First-principles data

Within DFT-PBEsol, monoclinic Sn3Te4 (space group C2/m) is found to have a lattice constant a of 7.421 Å, a lattice constant b of 4.261 Å, a lattice constant c of 13.80 Å, a density of 6.679 g/cm³, a mean distance to the nearest neighbour of 3.005 Å and a β of the conventional cell of 99.02 °.